hexagonal LiBaP (P6_3/mmc) by r2SCAN+rVV10 → volume of the unit cell 152.2 Å³, number of atoms in the cell 6
KNaRbIrH6 (F-43m) by PET-OMat-S+D3(BJ) (machine-learned potential) → volume of the unit cell (Z = 4) 568.8 Å³